## Li₂CrF₆ (P2₁/c, monoclinic)
r2SCAN+U results
remark: the magnetic order is undecided
magnetic moment: 2.00 μB per formula unit

## Na3Cd2RuO6 (C2/m)
DFT (r2SCAN) results
magnetic moment per formula unit: 0.00 μB

## MnZnF₄ (Cmmm, orthorhombic)
PBE+U results
remark: other calculations of this phase find no net moment
net magnetisation: 5.00 μB per formula unit

## Co₂In₃AgCu₄ (Amm2, orthorhombic)
hybrid DFT (HSE06) results
remark: another spin order may be lower
magnetic moment per formula unit: 3.73 μB

## Na₂CoIrO₄ (Imma, orthorhombic)
DFT (r2SCAN) results
total magnetic moment: 0.00 μB/formula unit

## Ba₃FeSn₂O₉ (P-3m1, trigonal)
LAK results
magnetic moment per formula unit: 4.00 μB

## K₂MoF₅ (P4/mmm, tetragonal)
r2SCAN+U results
net magnetisation: 0.00 μB per formula unit

## HfRhSi (P-62m, hexagonal)
DFT-PBEsol results
total magnetic moment: 0.00 μB per formula unit

## cubic perovskite LiBaH₃
DFT (r2SCAN) results
magnetic moment per formula unit: 0.00 μB

## Ti₂Mo₂N₃ (Cmmm, orthorhombic)
DFT-PBEsol results
total spin moment: 0.00 μB/formula unit

## La₅Cu₄P₄O₄Cl₂ (I4/mmm, tetragonal)
DFT (r2SCAN) results
total magnetic moment: 0.00 μB per formula unit

## CaCuSbH (P4/nmm, tetragonal)
r2SCAN+rVV10 results
magnetic moment: 0.00 μB/formula unit

## CaMnAgP (P4/nmm, tetragonal)
DFT (r2SCAN) results
total magnetic moment: 0.00 μB/formula unit

## PdAlSi (F-43m, cubic)
DFT (r2SCAN) results
total spin moment: 0.00 μB/formula unit

## ThCr2Si2-type BaZn₂As₂
r2SCANh results
total magnetic moment: 0.00 μB/formula unit

## Hf₂GeN₄ (Fd-3m, cubic)
DFT-PBEsol results
net moment: 0.00 μB/formula unit